Simulation summary

InGa2Al2N5 in I4mm by r2SCAN → cell volume (20 atoms) 195.1 Å³, volume per atom 9.753 Å³
Pt3Fe in P4/mmm by MEAM (force field) → unit cell volume (Z = 1) 56.80 Å³, volume per atom 14.20 Å³
tetragonal Cu$_{2}$Al$_{3}$AsSe$_{4}$ in No. 119 by PBEsol → conventional cell volume 431.6 Å³, number of atoms in the cell 20
Y6NiGe2 in P-62m by MACE-MPA-0 (machine-learned potential) → volume of the unit cell 225.0 Å³, number of formula units Z 1
rhombohedral MgPb$_{4}$S$_{4}$Se in No. 160 by r2SCAN → unit cell volume (hexagonal axes, Z = 3) 761.6 Å³
zircon LuVO$_{4}$ by PET-MAD-S 1.6+D3(BJ) (machine-learned potential) → cell volume (24 atoms) 303.2 Å³, volume per atom 12.64 Å³
LaTe3 in Cmcm by r2SCAN+rVV10 → cell volume 519.4 Å³, number of formula units Z 4
orthorhombic ZnAs in No. 61 by r2SCAN+D4 → cell volume V (16 atoms) 306.6 Å³
cubic RuAs in No. 221 by r2SCAN → volume of the conventional unit cell (2 atoms) 28.56 Å³, volume per atom 14.28 Å³
triclinic Cu$_{2}$Mn$_{3}$Ti(PO$_{4}$)$_{6}$ in No. 1 by r2SCAN+U → conventional cell volume 427.7 Å³, number of formula units Z 1
rhombohedral CaAl$_{2}$Bi$_{2}$ in No. 166 by r2SCAN → unit cell volume (hexagonal axes) 456.2 Å³, number of formula units Z 3
rutile-type VF$_{2}$ by PBE → volume of the conventional unit cell 76.32 Å³, number of formula units Z 2
LiPtSe in F-43m by r2SCAN+rVV10 → unit cell volume (12 atoms) 204.0 Å³
trigonal Ca$_{9}$Sn$_{2}$GeO$_{3}$ in No. 164 by PBE → unit cell volume (15 atoms) 334.7 Å³
demicheleite-(I) (BiSI) by r2SCAN+rVV10 → unit cell volume 370.4 Å³, number of formula units Z 4, volume per atom 30.87 Å³
orthorhombic BaRh in No. 63 by r2SCAN → unit cell volume 243.5 Å³, number of formula units Z 4, volume per atom 30.44 Å³